Calculated properties

Task: estimate the DFT-LDA result for IrNaS2 [R-3m].
Answer: lowest optical phonon frequency at Γ (imaginary shown as negative) 133.2 cm⁻¹

Q: What does GGA-PBEsol give for In2Si2S5O [Cm]?
A: The lowest optical phonon frequency at Γ (imaginary shown as negative) is 42.65 cm⁻¹.